* Ti₂Zn₃Al₃ [Pmmm, orthorhombic]: r²SCAN r2SCAN λ⟨ω²⟩ with spin-orbit correction where applied 147 meV², r2SCAN logarithmically averaged phonon energy ħω_log, with the spin-orbit coupling correction if any 26.1 meV